First-principles data

Task: estimate the DFT-r2SCAN result for LaAm<sub>4</sub>O(BO<sub>3</sub>)<sub>3</sub> (#8).
Answer: atomic volume 14.5 Å3/atom

Task: estimate the DFT-r2SCAN result for SrPdPt<sub>2</sub> (#166).
Answer: ħω_p 3.25 eV, rms electron group velocity at E<sub>F</sub> 3.56 ×10⁵ m/s, product of electrical resistivity ρ and carrier mean free path λ 19.0 ×10⁻¹⁶ Ω m², minimum plasma frequency 1.67 eV, ħω_p (max) 3.80 eV and electrical resistivity times electron mean free path (ρ·λ) for transport along the best axis 14.2 ×10⁻¹⁶ Ω m²

Q: What does DFT-r2SCAN give for Pt<sub>3</sub>Cu<sub>6</sub>Au (#11)?
A: The DOS at the Fermi level (SOC included) is 0.36 per eV per atom.

Task: estimate the PET-MAD-S 1.6 (machine-learned potential) result for InAl<sub>2</sub>C (#194) (at 4 GPa).
Answer: atomic volume 14.1 Å3/atom